Calculated properties

Within r2SCAN, NaYbSe$_{2}$ (No. 194) is found to have a hole mass (harmonic mean over directions) of 0.460 m_e.
C5H7Br2N5 (Pnma) was studied in TASK (remark: doubtful), where its hole mass (harmonic mean over directions) equals 2.853 m_e.
Within r2SCAN, Sn$_{2}$Ge$_{2}$S$_{3}$Se (No. 8) (remark: doubtful: it relaxed to a cell whose proportions differ from the given one's by over 8%) is found to have a hole mass (harmonic mean over directions) of 0.286 m_e, a shear modulus (Hill average) of 17.12 GPa, a Young's modulus (Hill average) of 43.35 GPa, a Poisson's ratio (Hill average) of 0.266 and a longitudinal speed of sound in a polycrystal of 3.358 km/s.
Within LDA, CaPbTi$_{2}$O$_{6}$ (No. 25) (remark: doubtful) is found to have a hole mass (harmonic mean over directions) of 1.378 m_e.
C$_{18}$H$_{10}$Cl$_{2}$N$_{2}$ (No. 14) was studied in MVS, where its hole mass (harmonic mean over directions) equals 3.487 m_e.
ordered Cd$_{0.125}$Zn$_{0.875}$Se (No. 156) was studied in PBEsol, where its hole mass (harmonic mean over directions) equals 0.381 m_e.
Within PBEsol, Na$_{2}$AcBiSe$_{4}$ (No. 10) is found to have a hole mass (harmonic mean over directions) of 0.479 m_e, a shear modulus (Hill average) of 19.94 GPa, a Young's modulus (Hill average) of 50.24 GPa, a Poisson's ratio (Hill average) of 0.260 and a longitudinal speed of sound in a polycrystal of 3.224 km/s.
Within TASK, chalcopyrite CdSiAs$_{2}$ is found to have a hole mass (harmonic mean over directions) of 0.212 m_e.